Computed values

SrCu4Bi [F-43m]; r2SCAN; ħω_p (intraband, unscreened) 3.85 eV; energy of the lowest-lying plasmon 11.50 eV; interband transition threshold 0.67 eV; LSPR quality factor −ε′/ε″ (λ = 633 nm) 0.11; opaque-surface solar absorptance α<sub>sol</sub> 41 %; VLT (10 nm film) 19 %
Zr6Ni7Al16 [Fm-3m]; r2SCAN; ħω_p (intraband, unscreened) 2.46 eV; energy of the lowest-lying plasmon 17.70 eV; opaque-surface solar absorptance α<sub>sol</sub> 45 %; VLT (10 nm film) 17 %; interband ε<sub>2</sub> averaged over 800–2500 nm 28
Ca3PdZn8 [R-3m]; r2SCAN; ħω_p (intraband, unscreened) 4.49 eV; minimum unscreened plasma energy over polarizations 4.06 eV; energy of the lowest-lying plasmon 11.59 eV; LSPR quality factor −ε′/ε″ (λ = 633 nm) 0.94; opaque-surface solar absorptance α<sub>sol</sub> 26 %; VLT (10 nm film) 28 %
Sr<sub>2</sub>Rh<sub>5</sub>As<sub>4</sub> [Fmmm]; r2SCAN; ħω_p (intraband, unscreened) 3.19 eV; minimum unscreened plasma energy over polarizations 1.99 eV; energy of the lowest-lying plasmon 16.85 eV; LSPR quality factor −ε′/ε″ (λ = 633 nm) 0.03; opaque-surface solar absorptance α<sub>sol</sub> 47 %; VLT (10 nm film) 35 %
Sc6NiSb2 [P-62m]; r2SCAN; ħω_p (intraband, unscreened) 2.23 eV; minimum unscreened plasma energy over polarizations 1.50 eV; energy of the lowest-lying plasmon 14.80 eV; opaque-surface solar absorptance α<sub>sol</sub> 52 %; VLT (10 nm film) 35 %; width of the photon-energy range with hyperbolic dispersion 0.00 eV
AuSn3 [I-42m]; r2SCAN; ħω_p (intraband, unscreened) 4.12 eV; minimum unscreened plasma energy over polarizations 3.24 eV; energy of the lowest-lying plasmon 13.12 eV; LSPR quality factor −ε′/ε″ (λ = 633 nm) 0.88; opaque-surface solar absorptance α<sub>sol</sub> 21 %; VLT (10 nm film) 11 %
TaNiP [P2<sub>1</sub>/m]; r2SCAN; ħω_p (intraband, unscreened) 2.38 eV; minimum unscreened plasma energy over polarizations 2.17 eV; energy of the lowest-lying plasmon 22.54 eV; opaque-surface solar absorptance α<sub>sol</sub> 46 %; VLT (10 nm film) 23 %; width of the photon-energy range with hyperbolic dispersion 0.00 eV
CuPd<sub>2</sub>O<sub>4</sub> [Fd-3m]; r²SCAN+U; ħω_p (intraband, unscreened) 2.29 eV; energy of the lowest-lying plasmon 1.05 eV; spectral width of the transmission window above the plasmon 0.00 eV; opaque-surface solar absorptance α<sub>sol</sub> 55 %; VLT (10 nm film) 28 %; interband ε<sub>2</sub> averaged over 800–2500 nm 5.3
Zr<sub>5</sub>HgIn<sub>4</sub> [P4/mmm]; r2SCAN; ħω_p (intraband, unscreened) 4.42 eV; minimum unscreened plasma energy over polarizations 2.94 eV; energy of the lowest-lying plasmon 14.30 eV; opaque-surface solar absorptance α<sub>sol</sub> 46 %; VLT (10 nm film) 29 %; width of the photon-energy range with hyperbolic dispersion 0.00 eV
ZrRh<sub>5</sub>P [P4/mmm]; r2SCAN; ħω_p (intraband, unscreened) 4.84 eV; minimum unscreened plasma energy over polarizations 4.72 eV; energy of the lowest-lying plasmon 21.96 eV; opaque-surface solar absorptance α<sub>sol</sub> 41 %; VLT (10 nm film) 19 %; width of the photon-energy range with hyperbolic dispersion 0.00 eV
ScPtGa<sub>4</sub> [Cmcm]; r2SCAN; ħω_p (intraband, unscreened) 4.48 eV; minimum unscreened plasma energy over polarizations 3.56 eV; energy of the lowest-lying plasmon 14.96 eV; opaque-surface solar absorptance α<sub>sol</sub> 37 %; VLT (10 nm film) 15 %; width of the photon-energy range with hyperbolic dispersion 0.00 eV
NbCoPd [Cmcm]; r2SCAN; ħω_p (intraband, unscreened) 3.45 eV; minimum unscreened plasma energy over polarizations 3.07 eV; energy of the lowest-lying plasmon 12.06 eV; opaque-surface solar absorptance α<sub>sol</sub> 42 %; VLT (10 nm film) 14 %; width of the photon-energy range with hyperbolic dispersion 0.00 eV
Sc<sub>2</sub>Co<sub>5</sub>B<sub>4</sub> [Fmmm]; r2SCAN; ħω_p (intraband, unscreened) 2.97 eV; minimum unscreened plasma energy over polarizations 2.47 eV; energy of the lowest-lying plasmon 16.50 eV; LSPR quality factor −ε′/ε″ (λ = 633 nm) 0.12; opaque-surface solar absorptance α<sub>sol</sub> 44 %; VLT (10 nm film) 30 %
La<sub>2</sub>YP<sub>2</sub> [P4/mbm]; r²SCAN+rVV10; ħω_p (intraband, unscreened) 2.79 eV; minimum unscreened plasma energy over polarizations 2.51 eV; energy of the lowest-lying plasmon 14.68 eV; opaque-surface solar absorptance α<sub>sol</sub> 59 %; VLT (10 nm film) 42 %; width of the photon-energy range with hyperbolic dispersion 0.00 eV
RhPt<sub>6</sub>Al [P4/mmm]; r2SCAN; ħω_p (intraband, unscreened) 5.13 eV; minimum unscreened plasma energy over polarizations 4.55 eV; LSPR quality factor −ε′/ε″ (λ = 633 nm) 0.40; opaque-surface solar absorptance α<sub>sol</sub> 29 %; VLT (10 nm film) 16 %; width of the photon-energy range with hyperbolic dispersion 0.00 eV
TaAu<sub>4</sub> [I4/mmm]; r2SCAN; ħω_p (intraband, unscreened) 6.49 eV; minimum unscreened plasma energy over polarizations 5.50 eV; energy of the lowest-lying plasmon 11.56 eV; LSPR quality factor −ε′/ε″ (λ = 633 nm) 0.82; opaque-surface solar absorptance α<sub>sol</sub> 34 %; VLT (10 nm film) 34 %
Mn<sub>4</sub>Ir<sub>2</sub>GaSi [P-4m2]; r2SCAN; ħω_p (intraband, unscreened) 3.05 eV; minimum unscreened plasma energy over polarizations 2.85 eV; energy of the lowest-lying plasmon 17.93 eV; opaque-surface solar absorptance α<sub>sol</sub> 47 %; VLT (10 nm film) 21 %; width of the photon-energy range with hyperbolic dispersion 0.00 eV
Sc<sub>5</sub>SeS<sub>5</sub> [C2/m]; r2SCAN; ħω_p (intraband, unscreened) 3.98 eV; minimum unscreened plasma energy over polarizations 3.15 eV; energy of the lowest-lying plasmon 1.89 eV; spectral width of the transmission window above the plasmon 0.00 eV; opaque-surface solar absorptance α<sub>sol</sub> 54 %; VLT (10 nm film) 87 %
Nb<sub>2</sub>Te<sub>3</sub> [P2<sub>1</sub>/m]; r2SCAN; ħω_p (intraband, unscreened) 1.52 eV; minimum unscreened plasma energy over polarizations 1.00 eV; energy of the lowest-lying plasmon 19.60 eV; opaque-surface solar absorptance α<sub>sol</sub> 57 %; VLT (10 nm film) 32 %; width of the photon-energy range with hyperbolic dispersion 0.00 eV
Sr<sub>2</sub>IrP [Amm2]; r²SCAN+rVV10; ħω_p (intraband, unscreened) 2.04 eV; minimum unscreened plasma energy over polarizations 1.03 eV; energy of the lowest-lying plasmon 6.64 eV; opaque-surface solar absorptance α<sub>sol</sub> 59 %; VLT (10 nm film) 34 %; width of the photon-energy range with hyperbolic dispersion 0.00 eV
Ca<sub>3</sub>ScHf<sub>2</sub>P<sub>6</sub> [C2/m]; r2SCAN; ħω_p (intraband, unscreened) 2.74 eV; minimum unscreened plasma energy over polarizations 2.10 eV; energy of the lowest-lying plasmon 16.97 eV; opaque-surface solar absorptance α<sub>sol</sub> 61 %; VLT (10 nm film) 36 %; width of the photon-energy range with hyperbolic dispersion 0.00 eV
Ti<sub>2</sub>Rh<sub>3</sub>Al [P-3m1]; r2SCAN; ħω_p (intraband, unscreened) 2.43 eV; energy of the lowest-lying plasmon 13.80 eV; opaque-surface solar absorptance α<sub>sol</sub> 47 %; VLT (10 nm film) 27 %; width of the photon-energy range with hyperbolic dispersion 0.00 eV; interband ε<sub>2</sub> averaged over 800–2500 nm 32
Hf<sub>3</sub>IrN [Cmcm]; r2SCAN; ħω_p (intraband, unscreened) 2.98 eV; minimum unscreened plasma energy over polarizations 2.25 eV; energy of the lowest-lying plasmon 15.46 eV; opaque-surface solar absorptance α<sub>sol</sub> 47 %; VLT (10 nm film) 27 %; width of the photon-energy range with hyperbolic dispersion 0.00 eV
CuAgAu2 [I4/mmm]; r2SCAN; ħω_p (intraband, unscreened) 8.43 eV; LSPR quality factor −ε′/ε″ (λ = 633 nm) 2.6; opaque-surface solar absorptance α<sub>sol</sub> 20 %; VLT (10 nm film) 50 %; width of the photon-energy range with hyperbolic dispersion 0.00 eV; interband ε<sub>2</sub> averaged over 800–2500 nm 14